DFT results

When ordered Ba0.5Sr0.5TiO3 (Fm-3m) is calculated with DFT-LDA, the volume of the unit cell is 473.2 Å³, the number of atoms in the cell is 40 and the volume per atom is 11.83 Å³.